Ti$_2$Ga on GaN (0001) by r2SCAN => interface energy -0.71 J/m²
Ti$_3$TaZn (C2/m) by r2SCAN => nearest neighbours (Zn–Zn) 2.56 Å, nearest neighbours (Ti–Zn) 2.68 Å, nearest neighbours (Ti–Ta) 2.75 Å
SrMg$_4$Ag (Pmma) by r2SCAN => bulk modulus 35 GPa
V8Sn (I4/mmm) by r2SCAN => bulk modulus 163 GPa
ordered InTe$_{0.5}$S$_{0.5}$ (Pmn2$_1$) by PBEsol => lowest optical phonon at the zone centre (negative if imaginary) 31.72 cm⁻¹
Mg2Zn2SiGeO8 (Cm) by HSE06@PBE => calculated smallest direct gap 3.961 eV
PtAlTeO$_6$ (P4$_2$nm) by r2SCAN => field gradient Vzz (Al) -1.28 ×10²¹ V/m², field gradient's asymmetry (Al) 0.20, quadrupole coupling size (Al) 4.54 MHz, highest NQR line (Al) 1.35 MHz, field gradient Vzz (Te) -5.09 ×10²¹ V/m², field gradient's asymmetry (Te) 0.29
Mg$_4$MoRh$_5$ (P4/mmm) by r2SCAN => formation energy -0.4 eV/atom
BaDy$_2$NiO$_5$ (Immm) by r2SCAN+U (remark: 4f levels left out) => calculated least direct gap 2.94 eV
Fe$_3$Co$_4$Ge (001) surface (P4/mmm), terminated by half a layer of FeGe, with 2 Co beneath by r2SCAN => surface energy 2.5 J/m2
DyAl3(BO3)4 (R32) by r2SCAN (remark: 4f levels left out) => energy above hull 0.0 meV/atom, density 4.43 g/cm³
tetragonal Ca$_4$As$_2$O (001)/monoclinic ZrSe$_3$ (001) junction by r2SCAN+rVV10 => work of separation 0.66 J/m², shortest distance across 2.92 Å, interface dipole -1.33 eV
SrV2(P2O7)2 (P-1), at 300 K by r2SCAN+U => median free path (heat carriers) 6.1 nm, median speed (heat carriers) 2.6 km/s, median lifetime (heat carriers) 2.4 ps
Mo$_3$P$_2$ (Pnma) by r2SCAN => unscreened plasma energy of free electrons 2.90 eV, least unscreened plasma energy over polarisations 2.17 eV, lowest plasmon 23.17 eV, sunlight absorbed by an opaque piece 43 %, daylight through a 10 nm film 18 %, width of hyperbolic range 0.00 eV
LuCo$_3$B$_2$ (P6/mmm) by r2SCAN => cohesive energy 5.56 eV per atom
V$_{13}$Rh$_3$ (Amm2) by r2SCAN => unscreened plasma energy of free electrons 4.10 eV, least unscreened plasma energy over polarisations 3.98 eV, lowest plasmon 10.38 eV, plasmonic quality −ε1/ε2 at 633 nm 0.18, sunlight absorbed by an opaque piece 33 %, daylight through a 10 nm film 16 %
Fe$_5$Ag$_3$PtNi (Pmm2) by EAM (force field) => volume 14 Å³/atom
HgCd2S3 (Cc), electrons by r2SCAN + SOC => Seebeck coefficient at 300 K (doping 1e+18 per cm³) -222 μV/K, Seebeck coefficient at 300 K (doping 1e+19 per cm³) -77 μV/K, Seebeck coefficient at 300 K (doping 1e+20 per cm³) -23 μV/K
BaZr5N7 (Cmcm) by r2SCAN => absorption of a small sphere in water (400 to 700 nm) 3.6 μm²/μm³, absorption of a small sphere in water (700 to 1350 nm) 11 μm²/μm³
YPd$_4$CuAl$_2$ (R$\bar{3}$m) by r2SCAN => colour CIELAB (L*) 79, colour CIELAB (a*) 5, colour CIELAB (b*) 6, colour CIELAB (C*) 8
Ba$_2$Ac$_2$Mn$_4$O$_{11}$ (Cmmm) by r2SCAN+U shifted to the HSE06 gap => refractive index at long wavelengths 2.34, electronic permittivity 5.47, refractive index at 589 nm 2.63, birefringence at long wavelengths 0.091, birefringence at 589 nm 0.189, onset of direct absorption at 1 per μm 2.36 eV
NaIn$_2$GaF$_6$ (Fm$\bar{3}$m) by r2SCAN => energy above hull 35 meV/atom, cohesive energy 3.90 eV/atom, density 4.90 g/cm³
SrBe$_2$N$_2$ (I4/mcm), Eu at the Sr position (EuSr) by r2SCAN with HSE06 band edges => zero phonon line (electron capture at charge +1) 1.62 eV, relaxation energy (electron capture at charge +1) 0.47 eV, mean phonon energy (electron capture at charge +1) 66 meV, lower bound on the Huang Rhys factor (electron capture at charge +1) 7.1, classical barrier to nonradiative capture (electron capture at charge +1) 0.71 eV, emission peak if radiative (electron capture at charge +1) 1.15 eV
2H-silicon, interstitial Li atom (Li$_{\mathrm{i}}$) by HSE06 => transition level above valence band (+1/0) 0.94 eV, transition level below conduction band (+1/0) 0.03 eV; vs observed: Si (Fd-3m): defect level below the conduction band = 0.03381 eV (for Li, donor, interstitial), defect level below the conduction band = 0.03 eV (single crystal, for Li, donor, interstitial)